DFT results

Ni3RhB2 [C2/m, No. 12] by r²SCAN -> nearest-neighbour bond length d(Ni–B) 1.98 Å, nearest-neighbour bond length d(Rh–B) 2.10 Å
MgFe6Ge4 [R-3m, No. 166] by r²SCAN -> shortest Fe–Fe bond length 2.48 Å, nearest-neighbour bond length d(Fe–Ge) 2.50 Å, nearest-neighbour bond length d(Mg–Ge) 2.60 Å
Bi10Te3 [R-3m, No. 166] by r2SCAN+rVV10 -> shortest Bi–Bi bond length 3.06 Å, nearest-neighbour bond length d(Bi–Te) 3.08 Å
CsCdSnCl5 [C2/c, No. 15] by r2SCAN+rVV10 -> nearest-neighbour bond length d(Cd–Cl) 2.47 Å, nearest-neighbour bond length d(Sn–Cl) 2.72 Å, nearest-neighbour bond length d(Cs–Cl) 3.37 Å
C18H16Cl2N4O2S2 [P-1, No. 2] by r2SCAN+rVV10 -> nearest-neighbour bond length d(C–Cl) 1.73 Å
SrTaO2N [Pmn2_1, No. 31] by r²SCAN -> nearest-neighbour bond length d(Ta–N) 1.91 Å, nearest-neighbour bond length d(Ta–O) 2.01 Å, nearest-neighbour bond length d(Sr–O) 2.55 Å
La4Co7Ge6 [Im-3m, No. 229] by r²SCAN -> nearest-neighbour bond length d(Co–Ge) 2.50 Å, nearest-neighbour bond length d(La–Co) 3.00 Å
Ca2NiCu3Ge4 [P-4m2, No. 115] by r²SCAN -> nearest-neighbour bond length d(Cu–Ge) 2.40 Å, nearest-neighbour bond length d(Ni–Ge) 2.40 Å, nearest-neighbour bond length d(Ca–Cu) 3.15 Å
Ba2PdAu3Sb4 [P-4m2, No. 115] by r2SCAN+rVV10 -> nearest-neighbour bond length d(Au–Sb) 2.71 Å, nearest-neighbour bond length d(Pd–Sb) 2.77 Å, nearest-neighbour bond length d(Ba–Pd) 3.60 Å
TaSe2 [Fmm2, No. 42] by r2SCAN+rVV10 -> nearest-neighbour bond length d(Ta–Se) 2.59 Å
Y4Ni2In5 [P2/m, No. 10] by r²SCAN -> shortest Ni–Ni bond length 2.61 Å, nearest-neighbour bond length d(Y–Ni) 2.80 Å, nearest-neighbour bond length d(Ni–In) 2.83 Å, shortest In–In bond length 2.98 Å
Cs3Ru2OCl10 [I4/mmm, No. 139] by r2SCAN+rVV10 -> nearest-neighbour bond length d(Ru–O) 1.81 Å, nearest-neighbour bond length d(Ru–Cl) 2.34 Å, nearest-neighbour bond length d(Cs–Cl) 3.42 Å
C2H10N12O [P-1] by r2SCAN+rVV10 -> nearest-neighbour bond length d(H–N) 1.02 Å, nearest-neighbour bond length d(O–N) 1.30 Å, shortest N–N bond length 1.31 Å, nearest-neighbour bond length d(C–N) 1.33 Å
Na2Pb2OsO6 [C2/m] by r²SCAN -> nearest-neighbour bond length d(Os–O) 1.92 Å, nearest-neighbour bond length d(Na–O) 2.33 Å, nearest-neighbour bond length d(Pb–O) 2.38 Å
SrSn2 [P63mc] by r²SCAN -> shortest Sn–Sn bond length 2.92 Å, nearest-neighbour bond length d(Sr–Sn) 3.34 Å
Ti3Nb2Pt [Cmmm, No. 65] by r²SCAN -> nearest-neighbour bond length d(Ti–Nb) 2.74 Å, nearest-neighbour bond length d(Ti–Pt) 2.74 Å